Calculated properties

We ran r2SCAN on cubic Mn2Co3CuAl2 (Pn-3m) and found that its unit cell volume (Z = 2) is 190.9 Å³.
We ran HSE06 on LiCa4TaNb2O12 (I4/mmm) and found that its unit cell volume is 497.2 Å³, its number of formula units Z is 2 and its volume per atom is 12.43 Å³.
We ran r2SCAN+SOC on orthorhombic TiZrW2N4 (Amm2) and found that its unit cell volume is 167.9 Å³, its number of atoms in the cell is 16 and its volume per atom is 10.49 Å³.
When tetragonal SnWO5 (I4mm) is calculated with PBEsol, the unit cell volume is 260.3 Å³, the number of atoms in the cell is 14 and the volume per atom is 18.59 Å³.